Simulation summary

At the r2SCAN+U level, ScFeTeO6 (space group P4_2nm, tetragonal) shows a dE_g/dP of 16.9 meV/GPa, a calculated dE_g/d ln V of -3.26 eV, a calculated volume deformation potential of the minimum direct band gap of -3.18 eV, a slope of ln(magnetic moment) vs. ln(volume) of 0.03 and a K of 193 GPa.
According to r2SCAN+rVV10 with HSE06 band edges, the point defect Li_Sr in rock salt strontium monoselenide (at the defect's most favorable μ limit) (remark: further charges may be stable) has a formation energy E_f of the defect with charge +1 for a Fermi level at the top of the valence band of 1.79 eV, a formation energy E_f of the defect with charge 0 for a Fermi level at the top of the valence band of 1.41 eV and a formation energy E_f of the defect with charge -1 for a Fermi level at the top of the valence band of 1.91 eV.
At the r2SCAN level, a dilute S solute in Ni4GeSi3 (space group P21/m) (remark: it replaces Ge) shows an enthalpy of solution at saturation of 1.48 eV and a relaxation volume ΔV_rel of -0.7 Å³ per solute atom.
According to r2SCAN+rVV10, a tetragonal ZnSnP2(110)/tetragonal InGaP2(100) [zincblende (110)] junction (remark: not checked against measurements) has a band offset VBM(ZnSnP2) − VBM(InGaP2) of 0.06 eV and a band offset CBM(ZnSnP2) − CBM(InGaP2) of -0.03 eV.
At the HSE06+SOC level, palladium disulfide (space group C2/m, monoclinic) shows an undoped conductivity σ divided by scattering time τ at 600 K of 0.0034 ×10¹⁸ per Ω m s and an undoped conductivity σ divided by scattering time τ at 900 K of 0.091 ×10¹⁸ per Ω m s.
At the r2SCAN+U level, NiFe3V2P6O24 (space group P1, triclinic) shows a Pugh ratio (K/G) of 3.88, a speed of longitudinal sound waves of 7.66 km/s, a speed of sound (transverse waves) of 3.35 km/s, a vm of 3.79 km/s, a Debye temperature TD of 496 K and a glass limit of κ_lat of 1.6 W/m·K.
At the r2SCAN level, UCsO3F (space group P2_1/m, monoclinic) shows a bulk modulus K of 33 GPa.
According to r2SCAN shifted to the HSE06 gap, Sr2MgMoN4 (space group Pmmn) has a calculated optical absorption onset relative to Eg of 0.11 eV, a direct optical absorption onset E_onset at 10 μm⁻¹ of 4.04 eV, a direct absorption coefficient at 589 nm of 0.00 per μm and an ideal solar cell efficiency for a 0.5 μm thick absorber with direct absorption only of 7.5 %.
According to r2SCAN, In5TaZr6 (space group Cmmm, orthorhombic) has a bulk modulus K of 105 GPa.
At the HSE06 level, the Pt 4f7/2 core level of PtLa2BaO5 (space group P4/mbm, tetragonal) shows an EB measured from E_VBM of 70.63 eV.
According to r2SCAN, AuNbTa (space group P2_1/m, monoclinic) has a Fermi-level density of states g(EF) in the presence of SOC of 0.66 per eV per atom.
At the r2SCAN+rVV10 level, ordered Cd0.5Zn0.5Te (space group P3m1, trigonal) shows a hole effective mass in the ab plane of 0.65 m_0 and a c-axis hole mass mh,c of 1.3 m_0.
According to r2SCAN, IrZrK2O6 (space group Fm-3m, cubic) has a net magnetic moment μ of 0.00 μB per atom.
At the r2SCAN level, AlIr5Zr2 (space group Pbam, orthorhombic) shows an unscreened plasma frequency of 2.80 eV, a Fermi-surface rms average of vF of 2.90 ×10⁵ m/s, a ρλ of 22.0 ×10⁻¹⁶ Ω m², a plasma frequency along the direction where it is lowest of 2.45 eV, a largest intraband plasma frequency of 3.04 eV and a best-axis ρλ of 17.8 ×10⁻¹⁶ Ω m².
At the r2SCAN level, Hg2Er (space group P6/mmm, hexagonal) shows an interband part of Im ε(ω) at a photon energy of 3 eV of 12 and an interband part of Im ε(ω) at a photon energy of 5 eV of 7.9.
According to r2SCAN, ZnTi4Si7 (space group I-4m2, tetragonal) has an abs. cross section per particle volume (small sphere in water, 400–700 nm) of 10 μm²/μm³ and an abs. cross section per particle volume (small sphere in water, 700–1350 nm) of 4.1 μm²/μm³.
According to r2SCAN, SnNiAuIn (space group P3m1, trigonal) has an E_f of -0.21 eV per atom.
At the HSE06 level, ordered K0.5Na0.5FeBr4 (space group P-3, trigonal) shows a calculated band-gap energy of 3.10 eV.
According to r2SCAN with HSE06 band edges, the point defect Ga_Be in wurtzite beryllium telluride (space group P6_3mc, hexagonal) (at the defect's most favorable μ limit) has a formation energy E_f of the defect with charge +1 for a Fermi level at the top of the valence band of -0.31 eV, a formation energy E_f of the defect with charge 0 for a Fermi level at the top of the valence band of 1.63 eV and a formation energy E_f of the defect with charge -1 for a Fermi level at the top of the valence band of 3.56 eV.
According to HSE06, the point defect Cu_i in HfCu2Se3 (space group C2/m, monoclinic) has a donor level (+/0) above Ev of 1.21 eV and a donor ionization energy (+/0) of 0.06 eV.
At the r2SCAN+rVV10 level, ordered Ba0.5Sr0.25Ca0.25Te (space group P2/m, monoclinic) (for T = 300 K) shows a median mean free path (MFP) of heat-conducting phonons of 29 nm, a thermal-conductivity-weighted median phonon group velocity of 1.6 km/s and a median τ of heat-carrying phonons of 16 ps.
At the r2SCAN+U shifted to the HSE06 gap level, Fe2ZnLaO6 (space group Pm, monoclinic) shows a calculated optical absorption onset relative to Eg of 0.32 eV, a direct optical absorption onset E_onset at 10 μm⁻¹ of 1.23 eV, a direct absorption coefficient at 589 nm of 20 per μm and an ideal solar cell efficiency for a 0.5 μm thick absorber with direct absorption only of 21.8 %.
At the r2SCAN level, PuNpSc2O8 (space group Cmmm, orthorhombic) shows a magnetization of 0.36 T.
According to HSE06, a random alloy of GaxAl1−xAs (x = 0.636) (space group F-43m, cubic) has a X-point conduction-band edge relative to the top of the valence band of 2.06 eV and a band gap from the valence band maximum to the conduction band edge at L of 2.07 eV.
At the LDA+U level, TiMg6O8 (space group Fm-3m, cubic) shows an orientationally averaged effective hole mass (harmonic average) of 1.981 m_0.
According to PBEsol, PtCu2Ti (space group P4mm, tetragonal) has a wavenumber of the lowest-lying optical phonon at the Brillouin zone centre (negative if imaginary) of 107.6 cm⁻¹.
According to r2SCAN, YHf2Co2 (space group I4/mmm) has an electric field gradient (EFG) Vzz at yttrium nuclei of 4.79 ×10²¹ V/m², a ηQ(Y) of 0.00, an electric field gradient (EFG) Vzz at hafnium nuclei of 17.9 ×10²¹ V/m², a ηQ(Hf) of 0.00, a magnitude of e²qQ/h at the Hf site of 1459 MHz and a highest pure quadrupole resonance frequency of hafnium of 313 MHz.
At the r2SCAN level, Sn2ZnPd4Ca (space group R-3m, rhombohedral) shows an E_f of -0.61 eV per atom.
At the r2SCAN+rVV10 level, BiPtBa (space group P-6m2, hexagonal) shows an atomic volume of 30.7 Å³/atom.
According to r2SCAN, V4Mo3Sn (space group P4/mmm) has a calculated band-gap energy of 0.00 eV.
At the DD-RSH-CAM level, the point defect Cd_Ag in silver(I) selenite (space group P2_1/c, monoclinic) (crystallographic site 4e, x/a = 0.23, y/b = 0.08, z/c = 0.13) shows a transition level (+/−) above Ev of 4.04 eV and a transition level (+/−) below Ec of 0.56 eV.
At the PBEsol level, MoSnCu6Se4S4 (space group Imm2, orthorhombic) shows a wavenumber of the lowest-lying optical phonon at the Brillouin zone centre (negative if imaginary) of 46.18 cm⁻¹.